DFT results

| Crystal | Symmetry | Method | Result |
|---|---|---|---|
| TlAlCl4 | Pnma | r2SCAN+rVV10 shifted to the HSE06 gap | refractive index at 589 nm (along a) 1.83; refractive index at 589 nm (along b) 1.79; refractive index at 589 nm (along c) 1.80 |
| Ba2As2O7 | P-1 | r2SCAN shifted to the HSE06 gap | refractive index at 589 nm (at 42° from a) 1.74; refractive index at 589 nm (at 47° from b) 1.74; refractive index at 589 nm (at 17° from c) 1.76 |